DFT results

At the r2SCAN+rVV10 level, GaP (110) covered by monoclinic MoO₂ (010) shows a smallest cross-interface atomic separation of 1.66 Å and an interface dipole of 0.00 eV. According to the learned potential PET-MAD, at its own relaxed structure and not DFT's, Nb₂InSn (space group P2₁) has a MLIP-relaxed volume of 20.46 Å^3/atom, a MLFF-predicted E_form after MLFF relaxation of 0.019 eV per atom and a formation energy with respect to competing phases, with relaxations and energies from the same ML interatomic potential of 198 meV/atom. According to r2SCAN+rVV10 with HSE06 band edges, R-3c Al2O3(01-12) on R-3 ZnPdF6(01-12) has a band offset VBM(Al₂O₃) − VBM(ZnPdF₆) of 0.84 eV and a band offset CBM(Al₂O₃) − CBM(ZnPdF₆) of 5.13 eV. According to DFT (PBEsol), Sr6AsN (space group C2/m) has a volume per atom of 38 Å^3/atom. According to r2SCAN meta-GGA, LaMnPN (space group P4/nmm) has a largest atom-resolved magnetic moment of 1.91 μ_B, a saturation magnetic polarisation J_s of 0.37 T, a spin polarization ratio at the Fermi energy (absolute value) of 31 % and an energy by which FM order is favored over the best competing order of 4 meV per magnetic atom. According to r2SCAN with spin–orbit coupling, Tl2GeS3 (space group P-1) has an intrinsic carrier concentration n_i at T = 900 K of 4.8e+15 per cm³. According to r2SCAN+rVV10, SmH2Br (space group R-3m) has a volume per atom of 17 Å^3/atom. At the r2SCAN+rVV10 level, Ba8Bi3PI4 (space group R-3m) shows a volume per atom of 45 Å^3/atom. At the r2SCAN+rVV10 level, SrAgBiS₃ (space group P2₁/m) shows an average net Bader charge per Ag atom of 0.26 e, an average net Bader charge per Sr atom of 1.55 e, an average net Bader charge per Bi atom of 1.38 e and an average net Bader charge per S atom of -1.06 e. According to r2SCAN meta-GGA, TiRu₆Al₅ (space group Cmmm) has a calculated bandgap of 0.0 eV. At the r2SCAN+rVV10 with HSE06 band edges level, O on Te's site in ZnTe (space group P63mc) (site 2b at 1/3 2/3 0.84) shows a number of unpaired electrons per defect of charge 0 of 0.00, a number of unpaired electrons per defect of charge -1 of 1 and a number of unpaired electrons per defect of charge -2 of 0.00. According to r2SCAN meta-GGA, SrAg₅ (space group F4̄3m) (at 2 GPa) (remark: doubtful) has a density of electronic states g(E) within roughly 0.2 eV on either side of the Fermi level of 0.475 states/eV per atom. According to the study of a defect (r2SCAN, against HSE06's band edges), the N_{S} defect in Zn₃BeS₄ (space group R3m) has a defect formation enthalpy at mid-gap E_F under the growth conditions most favourable to the defect of 1.34 eV. According to r2SCAN meta-GGA, Hf₅FeSb₂ (space group I4/mcm) has a DOS at the Fermi level of 0.74 per eV per atom. At the HSE06 hybrid DFT level, the (112̄4) facet of KZnAs (space group P6₃/mmc) (terminated by KZnAs over KZnAs, from the bulk band edges) shows a surface ionization energy of 3.8 eV. According to r2SCAN+rVV10, LiBr (100) covered by Ag (100) has a smallest cross-interface atomic separation of 2.98 Å and an interface dipole of 0.542 eV.